Crystal; Symmetry; Case; Method; n-type Seebeck coefficient S (10¹⁹ cm⁻³, 600 K, AMSET) [uV/K]; n-type PF_max at 600 K calculated with AMSET [μW/(cm K²)]; Peak n-type thermoelectric power factor S²σ at 600 K along the most favorable axis, from AMSET [μW/(cm K²)]; AMSET n-type PF_best/PF_worst at 600 K and the optimal doping for the best axis; Peak n-type ZT at 600 K with an assumed lattice thermal conductivity
Tl3InSe4; I-42m; temperature: 600, bands: hse06, carriers: electrons, doping: 19; AMSET without the carriers' screening of phonons (r²SCAN's bands fitted to HSE06's, with spin-orbit coupling); -371; 10.4; 12.0; 1.3; 0.46
PdCuSe₂Cl; Pnma; temperature: 600, bands: hse06, carriers: electrons, doping: 19; AMSET without the carriers' screening of phonons (r²SCAN's bands fitted to HSE06's, with spin-orbit coupling); -464; 17.3; 27.2; 2.7; 0.78